Calculated properties

## Sc3In on 6H-SiC(000-1)
DFT-r2SCAN results
interfacial energy γ: 0.32 J/m2